DFT results

Within optB88-vdW, intermetallic MoRuRhPt (Pmmm, No. 47) is found to have a volume of the conventional unit cell (4 atoms) of 59.37 Å³. Within MACE-MPA-0 (machine-learned potential), Ti₃NiSi₄ (titanium nickel silicide) (Pm, No. 6) is found to have a cell volume V (Z = 1) of 112.0 Å³. Within r2SCAN+rVV10, Ga₂PSe (P3m1, No. 156) is found to have a volume of the unit cell (Z = 2) of 178.0 Å³. Rb₇KH₂Cl₂Br₄ (Cm, No. 8) was studied in r2SCAN, where its unit cell volume equals 1169 Å³ and its number of atoms in the cell equals 32. GeHfO₃ (Pm3̄m, No. 221) was studied in PBEsol, where its cell volume V equals 67.53 Å³ and its number of atoms in the cell equals 5. Within r2SCAN, USb₂ (uranium antimonide) (Pa3̄, No. 205) is found to have a unit cell volume of 419.5 Å³ and a number of atoms in the cell of 12. Nb2AuC (R3m) was studied in rev-vdW-DF2, where its cell volume V (hexagonal axes) equals 180.2 Å³, its number of atoms in the cell equals 12 and its volume per atom equals 15.01 Å³. intermetallic AuCu₂Sn₄ (C2/m, No. 12) was studied in r2SCAN, where its cell volume V equals 293.8 Å³ and its number of atoms in the cell equals 14. MgCdTe2 (P-4m2) was studied in r2SCAN+rVV10, where its volume of the unit cell equals 135.9 Å³, its number of atoms in the cell equals 4 and its volume per atom equals 33.97 Å³. Ir2Be3 (I4/mmm) was studied in PBEsol, where its cell volume (10 atoms) equals 102.0 Å³. InAlPSb (Pmm2) was studied in PET-OMat-S (machine-learned potential), where its cell volume equals 112.0 Å³, its number of formula units Z equals 1 and its volume per atom equals 27.99 Å³. Within r2SCAN, intermetallic Li₄In₃Ga (P4/mmm, No. 123) is found to have a cell volume (8 atoms) of 145.8 Å³. Within PBEsol, La₂Pt₃ZnSb₄ (lanthanum platinum zinc antimonide) (P4̄m2, No. 115) is found to have a conventional cell volume of 226.3 Å³ and a number of atoms in the cell of 10. CsIO₄ (I4₁/a, No. 88) was studied in r2SCAN+rVV10, where its cell volume equals 498.5 Å³ and its number of formula units Z equals 4. Within AM05, intermetallic MgAl (Pm3̄m, No. 221) is found to have a cell volume V of 37.93 Å³ and a number of formula units Z of 1. Rb₂CsNbS₄ (rubidium cesium niobium sulfide) (I4̄2m, No. 121) was studied in SevenNet-0 (machine-learned potential) (remark: doubtful: it relaxed to a cell whose proportions differ from the given one's by over 8%), where its unit-cell volume equals 691.5 Å³, its number of atoms in the cell equals 16 and its volume per atom equals 43.22 Å³. NdSmO₂Cl₂ (P4mm, No. 99) was studied in r2SCAN, where its unit cell volume equals 109.4 Å³, its number of formula units Z equals 1 and its volume per atom equals 18.23 Å³. Within r2SCAN+D4, ferroelectric LiNbO₃ is found to have a unit-cell volume (hexagonal axes, 30 atoms) of 314.7 Å³. Within PBEsol, LaGaO₃ (lanthanum gallium oxide) (I4/mcm, No. 140) is found to have a volume of the conventional unit cell of 232.9 Å³ and a number of atoms in the cell of 20. Zn₃HgCd₆S₂Te₈ (P1, No. 1) was studied in HSE06, where its cell volume equals 622.3 Å³ and its number of formula units Z equals 1. KNaS (potassium sodium sulfide) (P4/nmm, No. 129) was studied in MACE-MPA-0 (machine-learned potential), where its unit-cell volume equals 158.8 Å³ and its number of atoms in the cell equals 6. Within PBEsol, MgZnO₂ (magnesium zinc oxide) (P4/mmm, No. 123) is found to have a unit cell volume of 38.25 Å³ and a number of formula units Z of 1. Within PET-OMat-S (machine-learned potential), Rb₂Ag₂ThS₄ (rubidium silver thorium sulfide) (C2/m, No. 12) is found to have a volume of the conventional unit cell (18 atoms) of 486.9 Å³. Within r2SCAN, Ca₂Cu₂ZnGe₃ (calcium copper zinc germanide) (P2₁/m, No. 11) is found to have a unit cell volume of 301.9 Å³ and a number of formula units Z of 2.